DFT results

WZn6TeN8 [Pm, #6] / PET-OMat-S (machine-learned potential) / transverse speed of sound in a polycrystal: 3.136 km/s / elastic Debye temperature: 445.3 K
LiF [Fm-3m], +0.5% biaxial strain in the (111) plane / PBEsol+D3(BJ) (remark: doubtful) / hole mass (harmonic mean over directions): 2.299 m_e
VNbAs [Pnma, #62] / DFT-r2SCAN / spin polarisation of the current, negative for the minority spin: 0.0 % / lowest plasma frequency of any direction: 3.52 eV / highest plasma frequency of any direction: 4.15 eV / resistivity times mean free path: 13.6 10⁻¹⁶ Ω m² / resistivity times mean free path, along the best axis: 11.2 10⁻¹⁶ Ω m² / resistivity times mean free path, along the worst axis: 15.8 10⁻¹⁶ Ω m²
Cd4RbAs3 [P4/mmm, #123] / r2SCAN+rVV10 with independent particles and r2SCAN+rVV10's gap, where absorption reaches 1 per μm / photon energy at which absorption reaches 1 per μm: 0.60 eV